According to r2SCAN+rVV10, Pd2TeSe6 (No. 162) has an E_f of -0.19 eV atom⁻¹. According to r2SCAN+rVV10, Bi2SnSe4 (No. 166) has a calculated Eg^dir of 0.57 eV and a calculated SOC-corrected band gap of 0.09 eV. At the PBE0 level, a defect pair of the O self-interstitial and Si substituting for Y in cubic Y2O3 (No. 206) (remark: the host may rearrange around Si_Y–O_i(+3)) shows a (3+/+) CTL above the VBM of 1.20 eV. According to r2SCAN+SOC, p-type carriers in Mg2Sn3O8 (No. 186) (remark: The holes are so heavy that they may hop rather than move in bands, which the calculation assumes) has a max. power factor/τ (T = 300 K) of 13 ×10¹⁰ W/(m K² s), a max. power factor/τ (T = 600 K) of 14 ×10¹⁰ W/(m K² s) and a max. power factor/τ (T = 900 K) of 14 ×10¹⁰ W/(m K² s).